DFT results

[r2SCAN+rVV10] amorphous silicon phosphorus aluminum oxide (P/(Si+P+Al) = 0.15, Al/(Si+P+Al) = 0.06) (remark: a learned potential made the glass): density = 2.312 g/cm³, tensile modulus = 68.825 GPa, mean cation coordination number = 4.036, average nearest-neighbor bond length = 1.619 Å, ΔEf = -2.861 eV atom⁻¹
[r²SCAN] Pb3O4 (lead tetroxide) (space group P42/mbc): density = 8.67 g/cm³ [measured: density = 9.1 g/cm³ (298 K)]
[r²SCAN] Ag4MoO4 (space group I-4): density = 6.81 g/cm³, energy relative to the most stable decomposition products = 36 meV per atom, E_coh = 4.15 eV atom⁻¹
[GGA-PBEsol] Fe3CoPdCu (space group P3m1): density = 9.290 g/cm³, ⟨dNN⟩ = 2.393 Å, lattice parameter a = 4.033 Å, unit-cell parameter c = 5.032 Å, Cu-site bond length averaged over the 11 nearest neighbours = 2.562 Å
[r2SCAN+U] Ca4Ni3Sc(P2O7)4 (space group P1): density = 3.55 g/cm³, energy relative to the most stable decomposition products = 43 meV per atom
[r²SCAN] Sn7Ge3 (space group P-3): density = 5.53 g/cm³, energy relative to the most stable decomposition products = 57 meV per atom, E_coh = 3.39 eV atom⁻¹, density of states at the Fermi energy = 0.15 per eV per atom
[r2SCAN+rVV10] amorphous P–Se–S (10 at.% P, 77 at.% Se and 13 at.% S) (remark: a learned potential made the glass): density = 3.71 g/cm³
[r²SCAN] Zr3Ti3W4Te3Se13S4 (space group P3): density = 5.98 g/cm³, energy relative to the most stable decomposition products = 13 meV per atom, E_coh = 4.90 eV atom⁻¹, density of states at the Fermi energy = 0.08 per eV per atom
[r2SCAN+rVV10] amorphous Al69B23Si8 oxide (remark: a learned potential made the glass): density = 2.870 g/cm³, tensile modulus = 124.566 GPa, mean cation coordination number = 4.230, average nearest-neighbor bond length = 1.723 Å, ΔEf = -3.023 eV atom⁻¹
[r²SCAN] Pd2Sc2Se3 (space group R-3m): density = 6.50 g/cm³, energy relative to the most stable decomposition products = 199 meV per atom, E_coh = 4.62 eV atom⁻¹
[r²SCAN] BaPt5Si2 (space group Immm): density = 13.66 g/cm³, energy relative to the most stable decomposition products = 47 meV per atom, E_coh = 5.79 eV atom⁻¹, density of states at the Fermi energy = 0.37 per eV per atom
[r²SCAN] Ir5Bi (space group P21/m), nonmagnetic calculation: density = 18.72 g/cm³, E_coh = 6.29 eV atom⁻¹, density of states at the Fermi energy = 0.799 per eV per atom
[r²SCAN] Hf2Fe3Co (space group R-3m): density = 11.26 g/cm³, energy relative to the most stable decomposition products = 23 meV per atom, E_coh = 5.50 eV atom⁻¹, density of states at the Fermi energy = 0.53 per eV per atom
[HSE06] Cd4BeS4Se (space group R3m): density = 4.633 g/cm³, ⟨dNN⟩ = 2.421 Å, lattice parameter a = 4.049 Å, unit-cell parameter c = 50.43 Å, Be-site bond length averaged over the 4 nearest neighbours = 2.318 Å
[r2SCAN+rVV10] amorphous silicon calcium oxide (Ca/(Si+Ca) = 0.11) (remark: a learned potential made the glass): density = 2.38 g/cm³
[r²SCAN] columbite-type MgV2O6 (space group Pbcn): density = 4.07 g/cm³, energy relative to the most stable decomposition products = 21 meV per atom, E_coh = 5.78 eV atom⁻¹
[r²SCAN] Ba2Ag4InSi3 (space group P-4m2): density = 6.522 g/cm³, ⟨dNN⟩ = 2.822 Å, lattice parameter a = 4.573 Å, unit-cell parameter c = 11.02 Å, d_avg (Si site to first-shell neighbours) = 2.677 Å
[r²SCAN] CsBiS2 (space group R-3m): density = 5.478 g/cm³, ⟨dNN⟩ = 3.022 Å, lattice parameter a = 4.187 Å, unit-cell parameter c = 24.32 Å, Bi-site bond length averaged over the 6 nearest neighbours = 2.867 Å
[r²SCAN] CuFe0.25Ga0.75S2 (space group I-42d), random alloy: density = 4.35 g/cm³
[r²SCAN] HfNb3Fe4Al16 (space group P4/mmm): density = 5.16 g/cm³, E_coh = 4.60 eV atom⁻¹, density of states at the Fermi energy = 0.338 per eV per atom
[r2SCAN+rVV10] KHg2NbMo2Te3Se3 (space group P31m): density = 7.46 g/cm³, E_coh = 3.65 eV atom⁻¹
[r²SCAN] BiRu2O6 (space group P-31m): density = 7.31 g/cm³, energy relative to the most stable decomposition products = 28 meV per atom, E_coh = 4.71 eV atom⁻¹
[r²SCAN] Sc15HfW16N48 (space group P1): density = 8.00 g/cm³, E_coh = 6.40 eV atom⁻¹, density of states at the Fermi energy = 0.15 per eV per atom
[r2SCAN+rVV10] amorphous Al39Hf25Sr21Y15 oxide (remark: a learned potential made the glass): density = 5.47 g/cm³
[r²SCAN] Ta3CP (space group Cmcm), no spin: density = 14.02 g/cm³, E_coh = 7.69 eV atom⁻¹, density of states at the Fermi energy = 0.475 per eV per atom
[r²SCAN] Sr3Nd2Sn4 (space group P21/c): density = 5.57 g/cm³, energy relative to the most stable decomposition products = 66 meV per atom
[r²SCAN] La5Si3 (space group P63/mcm): density = 5.36 g/cm³, energy relative to the most stable decomposition products = 31 meV per atom, E_coh = 4.85 eV atom⁻¹, density of states at the Fermi energy = 0.69 per eV per atom [measured: La5Si3 (I4/mcm): density = 5.828 g/cm³ (X-ray)]
[r2SCAN+rVV10] GdAs23Te12Se24 (space group Cm): density = 5.57 g/cm³, energy relative to the most stable decomposition products = 12 meV per atom, E_coh = 2.99 eV atom⁻¹
[r²SCAN] Fe2MnAl (space group P4/mmm): density = 6.37 g/cm³
[r²SCAN] Sr3Ga2O6 (space group R3): density = 4.62 g/cm³, energy relative to the most stable decomposition products = 33 meV per atom, E_coh = 5.19 eV atom⁻¹
[r2SCAN+rVV10] amorphous B58Si30Y12 oxide (remark: a learned potential made the glass): density = 2.527 g/cm³, tensile modulus = 49.033 GPa, mean cation coordination number = 3.767, average nearest-neighbor bond length = 1.649 Å, ΔEf = -2.819 eV atom⁻¹
[GGA-PBEsol] NaReF6 (space group R-3m): density = 4.844 g/cm³, ⟨dNN⟩ = 1.987 Å, lattice parameter a = 7.255 Å, unit-cell parameter c = 7.291 Å, Na-site bond length averaged over the 12 nearest neighbours = 2.811 Å